Ca₂Rh₃CuSb₄ (P-4m2, #115) by DFT (r2SCAN) => E_above_hull 89 meV/atom, E_coh per atom 4.10 eV per atom, DOS(EF) 0.48 per eV per atom, Sommerfeld constant without mass enhancement 11.4 mJ/(mol K²), volumetric mass density 7.29 g cm⁻³, spin-orbit-corrected formation energy per atom -0.638 eV per atom
YZr₂Co₃ (P4/mmm, #123) by PBEsol+DMFT => Sommerfeld coefficient γ 22.500 mJ/(mol K²)
NiPt₅Se₁₂ (C2/m, #12) by r2SCAN+rVV10 => E_above_hull 13 meV/atom, E_coh per atom 4.19 eV per atom, DOS(EF) 0.11 per eV per atom, Sommerfeld constant without mass enhancement 4.7 mJ/(mol K²), volumetric mass density 8.52 g cm⁻³, spin-orbit-corrected formation energy per atom -0.407 eV per atom
Ca₂YGa₄ (Immm, #71) by DFT (r2SCAN) => E_above_hull 0.0 meV/atom, E_coh per atom 3.44 eV per atom, DOS(EF) 0.41 per eV per atom, Sommerfeld constant without mass enhancement 6.72 mJ/(mol K²), volumetric mass density 4.47 g cm⁻³
Sr₂Au₄Ga₃Bi (P-4m2, #115) by DFT (r2SCAN) => E_above_hull 46 meV/atom, E_coh per atom 3.39 eV per atom, DOS(EF) 0.44 per eV per atom, Sommerfeld constant without mass enhancement 10.5 mJ/(mol K²), volumetric mass density 9.94 g cm⁻³, spin-orbit-corrected formation energy per atom -0.580 eV per atom
La₄PdN (C2/c, #15) by DFT (r2SCAN) => E_above_hull 103 meV/atom, E_coh per atom 4.81 eV per atom, DOS(EF) 1.01 per eV per atom, Sommerfeld constant without mass enhancement 14.22 mJ/(mol K²), volumetric mass density 6.77 g cm⁻³
Co₂AuIn (P4/mmm, #123) by PBEsol+DMFT => Sommerfeld coefficient γ 82.76 mJ/(mol K²)
Ag3NbS4 (P-43m) by r2SCAN+rVV10 => phonon entropy Sph(50 K) 56.0 J/(mol K), phonon entropy Sph(100 K) 118.4 J/(mol K), phonon entropy Sph(200 K) 216.8 J/(mol K), phonon entropy Sph(298 K) 286.4 J/(mol K), phonon entropy Sph(600 K) 419.2 J/(mol K), phonon entropy Sph(1000 K) 519.2 J/(mol K)
BaY₂Se₄ (Pnma, #62) by r2SCAN+rVV10, harmonic => phonon ω_max (r2SCAN+vdW) 247 cm⁻¹, harmonic vibrational entropy at 298 K from r2SCAN 273.7 J/(mol K), max. imag. phonon freq. (r2SCAN, listed as negative, 0 if none) 0 cm⁻¹
ZrTi4Rh (C2/m) by DFT (r2SCAN) => E_above_hull 67 meV/atom, E_coh per atom 5.26 eV per atom, DOS(EF) 0.86 per eV per atom, Sommerfeld constant without mass enhancement 12.18 mJ/(mol K²), volumetric mass density 6.17 g cm⁻³
Sc₂Fe₂CoAl (C2/m, #12), -2% biaxial strain parallel to (100) by PBEsol+DMFT => Sommerfeld coefficient γ 58.746 mJ/(mol K²)
Cu6Sn5 with Fe on 2 of 12 Cu sites and Bi on 2 of 10 Sn sites by DFT (r2SCAN) (remark: it fails the test of stability) => volume change vs. the unreacted elements -7.46 %, formation enthalpy ΔHf 0.0314 eV/atom, energy relative to the lowest-energy decomposition products 0.069 eV/atom
Pt2Ni3Cu (P4/mmm) by PBEsol+DMFT => Sommerfeld coefficient γ 40.644 mJ/(mol K²)
CaLaGa (Cmcm, #63) by DFT (r2SCAN) => E_above_hull 64 meV/atom, E_coh per atom 3.40 eV per atom, DOS(EF) 0.52 per eV per atom, Sommerfeld constant without mass enhancement 3.69 mJ/(mol K²), volumetric mass density 4.17 g cm⁻³
AgRh2F12 (P-1) by r2SCAN+rVV10 => phonon entropy Sph(50 K) 51 J/(mol K), phonon entropy Sph(100 K) 132 J/(mol K), phonon entropy Sph(200 K) 278 J/(mol K), phonon entropy Sph(298 K) 390 J/(mol K), phonon entropy Sph(600 K) 622 J/(mol K), phonon entropy Sph(1000 K) 807 J/(mol K)
W₂MoS₄Te₂ (P3m1, #156) by PBEsol+DMFT => Sommerfeld coefficient γ 1.431 mJ/(mol K²)
CoThI (P-3m1) by r2SCAN+rVV10 => E_above_hull 9 meV/atom, E_coh per atom 5.00 eV per atom, DOS(EF) 0.24 per eV per atom, Sommerfeld constant without mass enhancement 1.71 mJ/(mol K²), volumetric mass density 8.42 g cm⁻³, spin-orbit-corrected formation energy per atom -0.734 eV per atom
Sc2Cu2In (P4/mbm) by DFT (r2SCAN) => E_above_hull 0.0 meV/atom, E_coh per atom 4.07 eV per atom, DOS(EF) 0.69 per eV per atom, Sommerfeld constant without mass enhancement 8.10 mJ/(mol K²), volumetric mass density 6.16 g cm⁻³
Hf₆MnAs₂ (P-62m, #189) by DFT (r2SCAN) => E_above_hull 43 meV/atom, E_coh per atom 5.86 eV per atom, DOS(EF) 0.46 per eV per atom, Sommerfeld constant without mass enhancement 9.81 mJ/(mol K²), volumetric mass density 12.39 g cm⁻³, spin-orbit-corrected formation energy per atom -0.623 eV per atom
CoNiGe₂ (Pmc2₁, #26) by DFT (r2SCAN) => E_above_hull 4 meV/atom, E_coh per atom 4.46 eV per atom, DOS(EF) 0.23 per eV per atom, Sommerfeld constant without mass enhancement 2.16 mJ/(mol K²), volumetric mass density 8.33 g cm⁻³
Pt₁₃In₉ IMC by DFT (r2SCAN) => volume change vs. the unreacted elements -10.6 %, formation enthalpy ΔHf -1122 kJ/mol, energy relative to the lowest-energy decomposition products 117 kJ/mol, Young's modulus (Y) 126 GPa, B 167 GPa, elastic shear modulus 46 GPa
NiRhAl₂ (Fm-3m, #225) by PBEsol+DMFT => Sommerfeld coefficient γ 6.116 mJ/(mol K²)
CoPd₂Se₂ (Ibam, #72) by DFT (r2SCAN) => E_above_hull 62 meV/atom, E_coh per atom 3.85 eV per atom, DOS(EF) 0.48 per eV per atom, Sommerfeld constant without mass enhancement 5.60 mJ/(mol K²), volumetric mass density 8.91 g cm⁻³
VPt₃Zn₂ (P4/mmm, #123) by PBEsol+DMFT => Sommerfeld coefficient γ 9.144 mJ/(mol K²)
CaCdPb (P-62m) by DFT (r2SCAN) => E_above_hull 8 meV/atom, E_coh per atom 2.50 eV per atom, DOS(EF) 0.18 per eV per atom, Sommerfeld constant without mass enhancement 1.26 mJ/(mol K²), volumetric mass density 7.17 g cm⁻³, spin-orbit-corrected formation energy per atom -0.524 eV per atom
Ni3PdGe4 (P21/m) by r2SCAN, harmonic, at constant volume => molar heat capacity at constant volume at 298 K (harmonic, r²SCAN) 187.2 J/(mol K)
ordered Sn₀.₂₅Si₀.₇₅O₂ (C2/m, #12) by DFT (PBEsol) => wavenumber of the lowest-lying optical phonon at the Brillouin zone centre (negative if imaginary) 173.1 cm⁻¹, average linear CTE at 300 K 4.639 ppm/K, heat-capacity-weighted average of the mode Grüneisen parameters at 300 K 1.223, Cp(300 K) 47.13 J/(mol K), entropy at 298.15 K 33.30 J/(mol K)
GeS₂ (germanium disulphide) (P4₂/nmc, #137) by r2SCAN+rVV10 => phonon entropy Sph(50 K) 8.4 J/(mol K), phonon entropy Sph(100 K) 25.2 J/(mol K), phonon entropy Sph(200 K) 57.3 J/(mol K), phonon entropy Sph(298 K) 81.9 J/(mol K), phonon entropy Sph(600 K) 130.5 J/(mol K), phonon entropy Sph(1000 K) 167.7 J/(mol K); vs lab value: GeS2 (phase not stated): standard entropy = 87.4 J/(mol K) (298 K)
La₂Ni₁₇ (R-3m, #166), at the lattice parameters of La₂Fe₁₇ by PBEsol+DMFT => Sommerfeld coefficient γ 225.9 mJ/(mol K²)
orthorhombic plumbous bromide (PbBr2) by DFT (PBEsol) => wavenumber of the lowest-lying optical phonon at the Brillouin zone centre (negative if imaginary) 16.22 cm⁻¹, average linear CTE at 300 K 27.04 ppm/K, heat-capacity-weighted average of the mode Grüneisen parameters at 300 K 1.327, Cp(300 K) 76.14 J/(mol K), entropy at 298.15 K 156.51 J/(mol K); vs lab value: heat capacity = 80.1 J/(mol K) (298 K), standard entropy = 161.4 J/(mol K) (C23, 298 K)
La₃Si₆N₁₁ (P4bm, #100) by DFT (r2SCAN) => constant-volume heat capacity at 50 K 38 J/(mol K), constant-volume heat capacity at 100 K 106 J/(mol K), constant-volume heat capacity at 200 K 228 J/(mol K), constant-volume heat capacity at 298 K 312 J/(mol K), constant-volume heat capacity at 600 K 430 J/(mol K), constant-volume heat capacity at 1000 K 472 J/(mol K)
HfS (hafnium monosulfide) (I4₁md, #109) by DFT (r2SCAN) => constant-volume heat capacity at 50 K 9.2 J/(mol K), constant-volume heat capacity at 100 K 23.8 J/(mol K), constant-volume heat capacity at 200 K 39.2 J/(mol K), constant-volume heat capacity at 298 K 44.4 J/(mol K), constant-volume heat capacity at 600 K 48.4 J/(mol K), constant-volume heat capacity at 1000 K 49.4 J/(mol K)